composition, source, conventional cell volume
"VTe (NiAs type, P63/mmc, 4 atoms per cell)", measured, "82.44 Å³, or 20.61 Å³ per atom"